At the r²SCAN+rVV10 level, ZnGaAlTe2Se2 in C2 shows an energy of formation of -0.7 eV/atom.

According to r²SCAN+rVV10, intermetallic Ba6MgAu in I4/mmm has an energy of formation of -0.2 eV/atom.

At the r²SCAN+U level, Rb2PuO2F4 in C2/m shows an energy of formation of -3.1 eV/atom.

According to r²SCAN, ZnAl2GeN4 in I-4 has an energy of formation of -1.0 eV/atom.